DFT results

optB88-vdW predicts that SrCa₄CdSe₆ (space group #12) (remark: doubtful: it includes the strain energy of another functional's geometry) has an enthalpy of mixing ΔH_mix from the C2/m end members SrCa₅Se₆ and SrCd₅Se₆ of 15.27 meV/atom.